{"compound": "V4AuC2S", "space_group": "P-6m2, #187", "method": "r²SCAN", "absorption cross section per unit volume of a small sphere in water from 400 to 700 nm [μm²/μm³]": 18, "absorption cross section per unit volume of a small sphere in water from 700 to 1350 nm [μm²/μm³]": 4.7}